## MgSc₄Se₅ in I4/m
r2SCAN results
DOS at the Fermi level: 0.54 per eV per atom

## Ti4CoNi3 in Pmma
r2SCAN results
PDOS(E_F) of titanium 3d orbitals per eV per atom of Ti: 1.10
PDOS(E_F) of cobalt 3d orbitals per eV per atom of Co: 0.28
PDOS(E_F) of nickel 3d orbitals per eV per atom of Ni: 0.58

## Li₃CrO₄ in Pc
r2SCAN+U results
μ_Cr: 0.79 μB

## FeRh₃Al₂ in P4/mmm
HSE06 results
density of states within about 0.4 eV of the Fermi energy: 0.242 states/eV per atom
DOS spin polarization near E_F: -36.98 %
largest local spin magnetic moment μ_spin: 3.685 μB

## LaGd₃V₄O₁₆ in C222
r2SCAN results
La 5d electron count per atom (filled states): 1.1
barycentre of the filled part of the La 5d band referenced to the valence band edge E_v: -2.45 eV
La 4f electron count per atom (filled states): 0.2
barycentre of the filled part of the La 4f band referenced to the valence band edge E_v: -1.48 eV
Gd 5d electron count per atom (filled states): 1.1
barycentre of the filled part of the Gd 5d band referenced to the valence band edge E_v: -2.46 eV

## Mo₆Ni₇(10-11) slab in R-3m, film 4.0 angstroms in thickness
HSE06 results
density of states within about 0.2 eV of the Fermi energy: 0.634 states/eV per atom

## In₃Sb₂As in I4/mmm
r2SCAN results
average volume per atom: 26.6 A^3/atom

## tetragonal rutile SnO₂, fluorine dopant on an oxygen site paired with a nitrogen dopant on an oxygen site
r2SCAN results
minimum energy found with respect to the nearest pair for charge 0 and defect–defect distance 4.12 Å: 0.35 eV
minimum energy found with respect to the nearest pair for charge 0 and defect–defect distance 4.13 Å: 0.33 eV
minimum energy found with respect to the nearest pair for charge 0 and defect–defect distance 4.71 Å: 0.43 eV
minimum energy found with respect to the nearest pair for charge 0 and defect–defect distance 4.76 Å: 0.41 eV

## Gd₂V₂O₇ in Fd-3m
r2SCAN+U results
Gd 5d electron count per atom (filled states): 1.1
barycentre of the filled part of the Gd 5d band referenced to the valence band edge E_v: -4.22 eV
Gd 4f electron count per atom (filled states): 7.1
barycentre of the filled part of the Gd 4f band referenced to the valence band edge E_v: -3.49 eV
V 3d electron count per atom (filled states): 2.9
barycentre of the filled part of the V 3d band referenced to the valence band edge E_v: -3.43 eV

## Nb₂S in P4/nmm, uniaxially strained by +2% along [110]
r2SCAN+D3(BJ) results
remark: without LO-TO splitting
highest-frequency Γ mode without LO–TO splitting: 322 1/cm

## CsCu₃S₂ in P-3m1
r2SCAN+rVV10 results
cesium phonon band centre: 59 1/cm
copper phonon band centre: 138 1/cm
sulfur phonon band centre: 268 1/cm

## Sr₂MgSb₂ in Cmc2₁, temp. 600 K
r2SCAN+rVV10 results
lattice thermal conductivity κ_L: 1.1 W/m·K
isotope-pure lattice thermal conductivity (LTC): 1.1 W/m·K
phonon thermal conductivity for a grain size of 100 nm: 0.87 W/m·K
lattice thermal diffusivity: 0.86 mm²/s
ρc_v: 1.22 MJ/(m³ K)
heat-capacity-weighted phonon–phonon linewidth in per cent of frequency: 3.5

## LiYAuIn in F-43m
MACE-MPA-0 (machine-learned potential) results
min. optical phonon freq. at Γ (imag. as negative): 104.6 1/cm

## Ni15Al4As in P4/mmm
r2SCAN results
C11: 286 GPa
C12: 164 GPa
C13: 160 GPa
C33: 289 GPa
C44: 136 GPa
C66: 144 GPa

## Li₂AuGa in F-43m
r2SCAN results
remark: metallic, and in good metals electrons carry most of the heat
electronic thermal conductivity κ_e at 300 K estimated using the Wiedemann-Franz law: 84 W/m·K
bulk modulus divided by modulus of rigidity: 2.16
longitudinal sound velocity: 3.76 km/s
transverse sound velocity: 2.01 km/s
average acoustic velocity: 2.25 km/s
θ_D: 273 K
theoretical minimum κ_L: 0.72 W/m·K

## Cs₄TlBr₅ in I4
HSE06 results
calculated VBM–CBM gap: 4.75 eV